tetragonal La-Co-Ga compound LaCoGa6 (P4/mmm); PBEsol+DMFT; Sommerfeld coefficient: 7.824 mJ/(mol K²)